Calculated properties

| formula | symmetry | method | result |
|---|---|---|---|
| BaMg<sub>2</sub>Ir<sub>2</sub> | I4/mmm | r2SCAN | conventional cell volume (10 atoms) 221.4 Å³ |
| AgCl<sub>4</sub> | C2/m | vdW-DF-cx | cell volume V (20 atoms) 576.3 Å³ |